Computed values

Ca8CuAu2 in Cm; r2SCAN; cell volume V (Z = 2) 713.2 Å³; volume per atom 32.42 Å³